Simulation summary

## Ba2RuAlO6 (space group Fm-3m)
DFT (PBEsol) results
remark: not the ground state
magnetic moment per formula unit: 2.82 μB

## LiReSbBi (space group I4/mmm)
PW91 results
remark: doubtful
magnetic moment per formula unit: 0.38 μB